First-principles data

Formula & Space group & Theory & Result \\
\hline
CsCl-type PdCa & - & GGA-PBEsol & unit-cell volume 41.77 Å³; number of formula units Z 1; volume per atom 20.89 Å³ \\
Al$_3$ZnSc$_3$Ge$_2$ & P$\bar{6}$2m, No. 189 & DFT-LDA & volume of the unit cell 149.6 Å³; number of atoms in the cell 9 \\
Sc2Ni3As & P63/mmc & GGA-PBE & unit cell volume (12 atoms) 172.0 Å³ \\
Nb$_3$K$_2$Br$_9$ & C2/m, No. 12 & r²SCAN+rVV10 & conventional cell volume (56 atoms) 1616 Å³ \\
MgScYLa & F$\bar{4}$3m, No. 216 & r2SCAN meta-GGA & cell volume (16 atoms) 474.6 Å³ \\
Ag2BiGaS4 & I-42m & r2SCAN meta-GGA & cell volume (16 atoms) 392.9 Å³ \\
Ag$_3$K$_5$F$_{12}$ & P$\bar{1}$, No. 2 & r2SCAN meta-GGA & unit cell volume 334.0 Å³; number of formula units Z 1 \\
Pb$_4$AgSe$_4$S$_4$ & R3m, No. 160 & RPBE & unit cell volume (hexagonal axes, 39 atoms) 1230 Å³; volume per atom 31.53 Å³ \\
MgY$_2$Se$_4$ & Fd$\bar{3}$m, No. 227 & GGA-PBE & unit-cell volume 1596 Å³; number of formula units Z 8 \\
Ta$_2$CN & P4/mmm, No. 123 & GGA-PBEsol & cell volume V 42.81 Å³; number of atoms in the cell 4; volume per atom 10.70 Å³ \\
Zr$_2$BN & Cmcm, No. 63 & MACE-MPA-0 (machine-learned potential) & unit cell volume 207.3 Å³; number of atoms in the cell 16 \\
L21 SnNi$_2$V & - & MACE-MPA-0 (machine-learned potential) & conventional cell volume (Z = 4) 221.2 Å³ \\
Hf3VCN2 & I4mm & SG4 & volume of the conventional unit cell 174.4 Å³; number of atoms in the cell 14 \\
bcc rubidium & - & DFT-LDA & unit-cell volume (2 atoms) 155.0 Å³; volume per atom 77.49 Å³ \\
Zr$_2$BaSrO$_6$ & Fm$\bar{3}$m, No. 225 & r2SCAN meta-GGA & unit cell volume 583.1 Å³; number of formula units Z 4 \\
ReNb$_2$ZrS$_8$ & P3m1, No. 156 & rev-vdW-DF2 & volume of the unit cell (Z = 1) 234.8 Å³ \\
Ti6TlBi & Amm2 & r2SCAN meta-GGA & unit cell volume 299.7 Å³; number of formula units Z 2 \\
Cu3S2 & R32 & GGA-PBEsol & unit-cell volume (hexagonal axes, 15 atoms) 218.8 Å³ \\
Hg$_2$SeTe & R3m, No. 160 & AM05 & cell volume V (hexagonal axes) 389.1 Å³; number of formula units Z 3 \\
Na3As-type sodium antimonide & - & r2SCAN meta-GGA & unit cell volume 233.2 Å³; number of atoms in the cell 8 \\
SrFeAsO & Imm2 & r2SCAN meta-GGA & volume of the conventional unit cell (48 atoms) 847.2 Å³ \\
beta-mercury sulfide & - & Stillinger-Weber (force field) & cell volume V 201.0 Å³; number of formula units Z 4 \\
CdCa$_3$O$_4$ & Pm$\bar{3}$m, No. 221 & r2SCAN meta-GGA & volume of the conventional unit cell (Z = 1) 108.5 Å³ \\
AuRb$_4$O & Cmcm, No. 63 & r²SCAN+rVV10 & unit cell volume (24 atoms) 978.5 Å³ \\